DFT results

Pb3SeTe2 [P-3m1, #164]
functional: r²SCAN
lowest zone-center optical phonon frequency (negative if imaginary): 20.45 cm⁻¹
αV/3 (300 K): 25.00 ppm/°C
CTE perpendicular to c at room temperature: 25.80 ppm/°C
linear thermal expansion coefficient parallel to the c axis at room temperature: 23.42 ppm/°C
mode-averaged Grüneisen parameter at room temperature: 2.715
Cp(300 K): 157.08 J/(mol K)

Al2Fe3B2 [Cmmm, #65]
functional: r²SCAN
CV at 50 K: 9.8 J/(mol K)
CV at 100 K: 49.0 J/(mol K)
CV at 200 K: 106.4 J/(mol K)
CV at 298 K: 133.7 J/(mol K)
CV at 600 K: 161.7 J/(mol K)
CV at 1000 K: 169.4 J/(mol K)

RuVAs [F-43m, #216]
functional: PBEsol
lowest zone-center optical phonon frequency (negative if imaginary): 214.6 cm⁻¹
αV/3 (300 K): 6.234 ppm/°C
mode-averaged Grüneisen parameter at room temperature: 1.566
Cp(300 K): 68.70 J/(mol K)
S at 298.15 K: 81.51 J/(mol K)

Mo2AsP [Imm2, #44]
functional: r²SCAN
hull distance: 68 meV per atom
atomisation energy per atom: 4.82 eV per atom
electronic DOS g(EF): 0.64 per eV per atom
bare electronic specific heat coefficient γ: 6.04 mJ/(mol K²)
crystal density: 8.07 g cm⁻³

In2Rh [Fm-3m, #225]
functional: PBEsol+DMFT
electronic specific heat coefficient Cel/T: 3.732 mJ/(mol K²)

ZnNiSb [F-43m, #216]
functional: r²SCAN
phonon entropy at 50 K: 10.8 J/(mol K)
phonon entropy at 100 K: 37.5 J/(mol K)
phonon entropy at 200 K: 79.5 J/(mol K)
phonon entropy at 298 K: 107.4 J/(mol K)
phonon entropy at 600 K: 158.4 J/(mol K)
phonon entropy at 1000 K: 196.5 J/(mol K)

Ga2NiPr [Cmmm, #65]
functional: r²SCAN
hull distance: 0.0 meV per atom
electronic DOS g(EF): 0.59 per eV per atom
bare electronic specific heat coefficient γ: 5.52 mJ/(mol K²)
crystal density: 7.34 g cm⁻³

BaB6 [Pm-3m]
functional: r²SCAN
CV at 50 K: 11.2 J/(mol K)
CV at 100 K: 27.3 J/(mol K)
CV at 200 K: 62.3 J/(mol K)
CV at 298 K: 94.5 J/(mol K)
CV at 600 K: 144.2 J/(mol K)
CV at 1000 K: 162.4 J/(mol K)